Simulation summary

Compound & Symmetry & Method & Result \\
\hline
Sc3GaN4 & P-6m2 & PBEsol & unit cell volume (8 atoms) 101.4 Å³ \\
YSiF7 & P21/c & r2SCAN & unit cell volume (36 atoms) 437.8 Å³ \\
Al6Zr2Y & P6/mmm & HSE06 & unit cell volume 168.5 Å³; number of atoms in the cell 9 \\
Cd5Zn3Sr2 & P-4m2 & BEEF-vdW & unit cell volume 261.7 Å³; number of formula units Z 1 \\